crystal, space group, theory, result
alpha-Fe, -, DFT (r2SCAN), unit-cell volume 23.42 Å³; number of atoms in the cell 2; volume per atom 11.71 Å³
orthorhombic BaCaRe2O6, Pmc2_1, hybrid DFT (HSE06), unit-cell volume 250.6 Å³; number of atoms in the cell 20; volume per atom 12.53 Å³
trigonal Nb2TeSe, P3m1, optB88-vdW, unit-cell volume 263.0 Å³; number of formula units Z 3
orthorhombic Ti3Nb13, Amm2, DFT (r2SCAN), unit-cell volume 571.5 Å³; number of formula units Z 2; volume per atom 17.86 Å³
monoclinic U4TiO4Se4, C2/m, DFT (r2SCAN), unit-cell volume 527.0 Å³; number of formula units Z 2
monoclinic InGaTeS, Pm, rev-vdW-DF2, unit-cell volume (8 atoms) 229.7 Å³
trigonal Pd3P2S8, P-3m1, revPBE+D3, unit-cell volume (13 atoms) 276.2 Å³
alpha-Sn, -, MACE-MPA-0 (machine-learned potential), unit-cell volume (8 atoms) 286.4 Å³